Within r2SCAN with HSE06 band edges, the Asᵢ defect in holmium arsenate (I4₁/amd) (remark: 4f levels left out) is found to have a (+5/+3) thermodynamic transition level above the valence band edge of 0.98 eV, a (+5/+3) thermodynamic transition level below the conduction band edge of 5.09 eV, a (+3/+1) thermodynamic transition level above the valence band edge of 2.27 eV, a (+3/+1) thermodynamic transition level below the conduction band edge of 3.80 eV, a (+1/0) thermodynamic transition level above the valence band edge of 4.14 eV and a donor ionization energy (+1/0) of 1.93 eV.